r2SCAN+U run on Cu3WO5 in Cm finished: unit cell volume = 1843 Å³, number of atoms in the cell = 144, volume per atom = 12.80 Å³
SOGGA run on BaZn2AgSi in I4mm finished: unit-cell volume (10 atoms) = 206.2 Å³
DFT-PBEsol run on ZnGe4S5 in I4/mmm finished: volume of the unit cell (20 atoms) = 369.2 Å³
rVV10 run on Ni3SeO5 in R3 finished: unit cell volume (hexagonal axes, Z = 3) = 354.3 Å³
HISS run on Mo2AsP in Pmc21 finished: unit cell volume = 119.2 Å³, number of formula units Z = 2
DFT-HSE06 run on ZrRu2Ge2 in I4/mmm finished: unit cell volume (10 atoms) = 164.3 Å³, volume per atom = 16.43 Å³
PET-OMat-S (machine-learned potential) run on InS (indium monosulfide) in Fm-3m finished: unit cell volume = 184.3 Å³, number of atoms in the cell = 8, volume per atom = 23.04 Å³
AM05 run on ZnCu6Si in P-6m2 finished: unit cell volume = 92.86 Å³, number of formula units Z = 1
r2SCAN+U run on Mn5V4O12 in C2/c finished: conventional cell volume = 935.8 Å³, number of atoms in the cell = 84
r2SCAN+rVV10 run on In2BiSe in P-3m1 finished: unit cell volume = 269.8 Å³, number of formula units Z = 2, volume per atom = 33.73 Å³
GFN1-xTB (tight binding) run on Ge4Si in C2/m finished: unit cell volume (20 atoms) = 477.3 Å³
r2SCAN+rVV10 run on In2ThBr6 in C2/c finished: unit cell volume (36 atoms) = 1139 Å³, volume per atom = 31.63 Å³
DFT-PBEsol run on V5GaGe2 in I4/mcm finished: unit cell volume (Z = 4) = 429.0 Å³
DFT-PBEsol run on Si5C3Ge2 in R3m finished: cell volume (hexagonal axes) = 405.2 Å³, number of formula units Z = 3, volume per atom = 13.51 Å³
PET-OMAD-S (machine-learned potential) run on SnGe in Cm finished: volume of the conventional unit cell = 687.4 Å³, number of atoms in the cell = 24
DFT-r2SCAN run on Ti5Bi4 in I4/m finished: unit cell volume (Z = 2) = 431.3 Å³
SevenNet-l3i5 (machine-learned potential) run on Ni2Cu7 in P-31m finished: conventional cell volume (9 atoms) = 103.2 Å³
DFT-PBEsol run on TlCu7O4 in C2/m finished: cell volume (Z = 2) = 339.0 Å³
r2SCAN+U run on CrO2 in Cmcm finished: unit cell volume (Z = 8) = 267.4 Å³
MACE-MPA-0 (machine-learned potential) run on WSiO4 in I41md finished: conventional cell volume = 244.0 Å³, number of formula units Z = 4
SevenNet-0 (machine-learned potential) run on Sc2GaAlO6 in P-6m2 finished: volume of the unit cell = 109.7 Å³, number of formula units Z = 1, volume per atom = 10.97 Å³
PET-OMat-S (machine-learned potential) run on Sr2CoPd3Ga4 in P-4m2 finished: unit-cell volume = 199.3 Å³, number of formula units Z = 1
revTPSS run on V2C (divanadium carbide) in Pbcn finished: conventional cell volume = 128.8 Å³, number of atoms in the cell = 12
r2SCAN+SOC run on KRb5Au2Br4 in C2/m finished: unit cell volume (24 atoms) = 981.3 Å³
r2SCAN+U run on PaUTi2O8 in P1 finished: volume of the conventional unit cell = 145.3 Å³, number of atoms in the cell = 12
DFT-HSE06 run on Li2Tc2N3H in P63/mmc finished: unit cell volume = 142.7 Å³, number of formula units Z = 2
DFT-r2SCAN run on HfCrC2 in P4/mmm (remark: not the ground state) finished: unit cell volume = 43.81 Å³, number of atoms in the cell = 4, volume per atom = 10.95 Å³
DFT-r2SCAN run on BaLaPd2P2 in P21 finished: volume of the conventional unit cell = 274.6 Å³, number of atoms in the cell = 12
MACE-MPA-0 (machine-learned potential) run on Mn3Co6Ga2Si in P-3m1 finished: conventional cell volume = 138.6 Å³, number of formula units Z = 1
DFT-PBEsol run on W5Co in Cmmm finished: volume of the conventional unit cell = 179.0 Å³, number of formula units Z = 2
SevenNet-l3i5 (machine-learned potential) run on ZrTi3Si2Ge2 in Pm finished: cell volume = 131.1 Å³, number of formula units Z = 1, volume per atom = 16.39 Å³
DFT-HSE06 run on Pb3SrNb2O9 in P-3m1 finished: unit cell volume = 237.2 Å³, number of formula units Z = 1, volume per atom = 15.82 Å³